Simulation summary

* B1 strontium monoxide: evGW0 from PBE minimum direct band gap (evGW0) 5.88 eV [experimental value: smallest direct gap = 5.79 eV (NaCl type, single crystal, 2 K, direct gap at X point)]